Computed values

With HSE06 hybrid DFT, we obtain for Au3InBi2 in Cmcm a calculated SOC-corrected band gap of 0.00 eV. With r2SCAN's bands with HSE06's correction to the gap (with spin-orbit coupling), we obtain for sulvanite-type copper tantalum telluride (temperature: 600, carriers: electrons, doping: 19) a calculated SOC-corrected band gap of 1.68 eV. Calculations on Y4Sb3Te in Pmmm with r2SCAN+rVV10 yield a calculated SOC-corrected band gap of 0.00 eV. Calculations on Sr8ZnBi5 in I-4 with r2SCAN+rVV10 yield a calculated SOC-corrected band gap of 0.00 eV. With r2SCAN meta-GGA, we obtain for ZrTa5Mo6 in Immm a calculated SOC-corrected band gap of 0.00 eV. Calculations on WFeIr2 in Pmmm with r2SCAN meta-GGA yield a calculated SOC-corrected band gap of 0.00 eV. With HSE06 hybrid DFT, we obtain for SrWO2N in P1 a calculated SOC-corrected band gap of 0.00 eV. With r2SCAN meta-GGA, we obtain for LiNiPt2 in Cmmm a calculated SOC-corrected band gap of 0.00 eV. Calculations on WRhPt2 in I-4m2 with r2SCAN meta-GGA yield a calculated SOC-corrected band gap of 0.00 eV. With r2SCAN meta-GGA, we obtain for Ti5Ge2Sb2 in Cmce a calculated SOC-corrected band gap of 0.00 eV. Calculations on Ac2VN3 in C2/c with r2SCAN meta-GGA yield a calculated SOC-corrected band gap of 0.00 eV. With HSE06 hybrid DFT, we obtain for the random-alloy phase of Ga1.958Lu0.042O3 in C2/m a calculated SOC-corrected band gap of 4.07 eV and a calculated Eg^dir of 4.19 eV. With HSE06 hybrid DFT, we obtain for the random-alloy phase of In0.964La0.036P in F-43m a calculated SOC-corrected band gap of 1.45 eV and a calculated bowing parameter b of the energy gap of 1.03 eV. With r2SCAN meta-GGA, we obtain for HfZrAgAu in P4mm a calculated SOC-corrected band gap of 0.00 eV. With HSE06 hybrid DFT, we obtain for Tl2AlF5 in Cmcm a calculated SOC-corrected band gap of 4.78 eV. With HSE06 hybrid DFT, we obtain for ZnSnBi2 in I-42d a calculated SOC-corrected band gap of 0.00 eV.